Within r²SCAN, TiPdAu2 in Pmmn (remark: the magnetic order is undecided) is found to have a magnetic moment of 0.0 μB per atom.
Within PBE, C15 LaRu2 in Fd-3m is found to have a magnetic moment of 0.0 μB per atom.
NiCuAl2 in P4/mmm (on the lattice of PtCuAl2) was studied in PBEsol, where its magnetic moment equals 0.0 μB per atom.
BiHK2 in Pnma was studied in r²SCAN, where its magnetic moment equals 0.0 μB per atom.
Nb2Se3S in P3m1 was studied in LDA, where its magnetic moment equals 0.0 μB per atom.
GeSe2 in P4_2/nmc was studied in r2SCAN+D4, where its magnetic moment equals 0.0 μB per atom.
Within r²SCAN, In2MgSe3Te in R3m is found to have a magnetic moment of 0.0 μB per atom.
Within r²SCAN, AgNa2S3Sb in Cm is found to have a magnetic moment of 0.0 μB per atom.
Within r2SCAN+U, CrGeLiO4 in P2/m is found to have a magnetic moment of 0.0 μB per atom.
B2CuOs5Ta2 in P4/mbm was studied in PBE, where its magnetic moment equals 0.0 μB per atom.
Within r²SCAN, Al3BeLi4 in P-4m2 is found to have a magnetic moment of 0.0 μB per atom.
Within r2SCAN+D4, ClTe in R-3m is found to have a magnetic moment of 0.0 μB per atom.
Cu3O7Si2 in P-3m1 was studied in r2SCAN+D4, where its magnetic moment equals 0.0 μB per atom.
Within r²SCAN, CaMn2P2 in P-3m1 is found to have a magnetic moment of 0.0 μB per atom.
Within r²SCAN, Gd2PdRu in P4/mmm is found to have a magnetic moment of 3.5 μB per atom.
IInO in Pmmn was studied in r²SCAN, where its magnetic moment equals 0.0 μB per atom.
Cs3F7Pb2 in C2/c was studied in r²SCAN, where its magnetic moment equals 0.0 μB per atom.
Within r2SCAN+rVV10, GaN4PZn2 in I-4 is found to have a magnetic moment of 0.0 μB per atom.
B7Mg in Imma was studied in r²SCAN, where its magnetic moment equals 0.0 μB per atom.
TiAl3-type Ga3Hf was studied in r²SCAN, where its magnetic moment equals 0.0 μB per atom.
SrThF6 in C2/m was studied in r²SCAN, where its magnetic moment equals 0.0 μB per atom.
Within PBE, La3Sb5Zr in P6_3/mcm is found to have a magnetic moment of 0.0 μB per atom.
Cl6MnRb2 in Fm-3m was studied in r2SCAN+rVV10, where its magnetic moment equals 0.0 μB per atom.
Se3Sn2Te in P-3m1 was studied in r2SCAN+rVV10, where its magnetic moment equals 0.0 μB per atom.